half-Heusler MgPtSb
functional: DFT-r2SCAN
unit cell volume: 249.2 Å³
number of atoms in the cell: 12
volume per atom: 20.77 Å³

SrCu3SbO5 (space group Pmmm)
functional: DFT-r2SCAN
unit cell volume (Z = 1): 139.7 Å³
volume per atom: 13.97 Å³

bcc potassium
functional: optB88-vdW
unit cell volume: 144.4 Å³
number of atoms in the cell: 2

Fe2CoPt2 (space group C2/m)
functional: DFT-r2SCAN
unit cell volume: 134.1 Å³
number of formula units Z: 2